{"formula": "Li3NiIr5Zn", "sg": "Cm, #8", "xc": "DFT (PBEsol)", "D_calc [g/cc]": 13.91, "formation energy ΔEcp relative to the most competing phases [meV/atom]": 77, "electronic DOS g(EF) [per eV per atom]": 0.65}
{"formula": "Sr (111)/wurtzite-type GaN (11−20)", "xc": "r2SCAN+rVV10 with HSE06 band edges", "Schottky barrier Φn [eV]": 1.17}